Computed values

compound	symmetry	functional	remark	imaginary refractive index (589 nm)
Ba2 Bi1 O6 Sb1	Cm	hybrid DFT (HSE06)	doubtful	0.361